IrO$_{6}$SrY (space group P$\bar{3}$1c) by r2SCAN meta-GGA => magnetisation 0.17 T, spin polarisation at Fermi level 100 %
CdCrPa2O8 (space group I-4) by r2SCAN meta-GGA => magnetisation 0.15 T
Ir$_{3}$Pt$_{3}$V$_{2}$ (space group Pm) by r2SCAN meta-GGA => magnetisation 0.066 T, spin polarisation at Fermi level 15 %
AuLa$_{6}$Si$_{2}$ (space group Immm) by r2SCAN meta-GGA => magnetisation 0.017 T, spin polarisation at Fermi level -7 %